compound; space group; theory; result
tetragonal ZnTeO₄; P4/m, No. 83; GGA-PBEsol; "shear modulus 29 GPa; modulus of elasticity in tension 77 GPa"
Rb4SnCl6; R-3c; r2SCAN+rVV10; "shear modulus 10 GPa; modulus of elasticity in tension 25 GPa"
monoclinic Cd₃Te₂Se; Cc, No. 9; r²SCAN; "shear modulus 14 GPa; modulus of elasticity in tension 39 GPa"
tetragonal Ca₂Ru₃CuGe₄; P4̄m2, No. 115; r²SCAN; "shear modulus 47.3 GPa; modulus of elasticity in tension 123 GPa; Poisson's ratio ν 0.30; ρ 6.85 g/cm^3; B 102 GPa"